When Rb3RhH6 (space group Fm-3m) (at 3 GPa) is calculated with HSE06+BSE, the optical reflectivity at a wavelength of 589 nm is 10.93 % and the refractive index at 589 nm is 1.988.